DFT results

With r²SCAN+U, we obtain for CaCoTe2O8 (space group Cmmm) a total spin moment of 0.00 μB/formula unit.